* NiZn3(111) surface (Pm-3m, No. 221): r2SCAN Ead (intact H2S, r2SCAN) -0.12 eV
* MgMnO4 (P-1, No. 2): r2SCAN largest site-resolved magnetic moment 0.86 μB, Js 0.16 T, energy gain of the FM state over the most stable alternative spin configuration 11 meV per magnetic atom
* alpha-dilithium oxide: HSE06 calculated direct band gap 7.114 eV
* ordered Cs0.25Na0.75I (Cmmm, No. 65): r2SCAN + spin-orbit coupling spin splitting ΔEVB 0.00 meV, VB spin-splitting coefficient α 0.00 eV Å, spin-splitting energy ΔE (CB) 0.00 meV, spin-splitting parameter α of the conduction band 0.00 eV Å
* zinc-blende CdTe (F-43m), Co on Cd's site, in the growth that favours it most: r2SCAN+rVV10 with HSE06 band edges E_form at the VBM (q = 0) 0.49 eV, E_form at the VBM (q = -1) 1.92 eV
* a-Al0.56Hf0.39Ti0.05O1.72: r2SCAN+rVV10 (remark: a learned potential made the glass) mean Born effective charge of aluminum 2.95 e, mean Born effective charge of hafnium 4.75 e, mean Born effective charge of oxygen -2.16 e, mean Born effective charge of titanium 4.27 e
* BiCuPdS3(100) surface (P2_12_12_1, No. 19), outermost layer Bi, subsurface half a plane of S, Bi, Cu, 2 Pd, Cu and 6 S: r2SCAN surface relaxation Δz of the outer Bi atoms (relative to the slab center, outward positive) -0.23 Å
* GaIrV6 (Pm-3, No. 200): r2SCAN real part of the dielectric constant at a wavelength of 633 nm -4.8, Im(ε) at 633 nm 32